Simulation summary

Within PBEsol+DMFT, ScNb2Zn [P4/mmm] is found to have a Sommerfeld coefficient γ of 12.092 mJ/(mol K²).

LaNiGe3 [I4mm] was studied in PBEsol+DMFT, where its Sommerfeld coefficient γ equals 2.810 mJ/(mol K²).

WIr3Co2 [C2/m] (uniaxial [001] strain of -0.75%) was studied in PBEsol+DMFT, where its Sommerfeld coefficient γ equals 23.136 mJ/(mol K²).

Within PBEsol+DMFT, ZrV3S5Te3 [P3m1] is found to have a Sommerfeld coefficient γ of 65.03 mJ/(mol K²).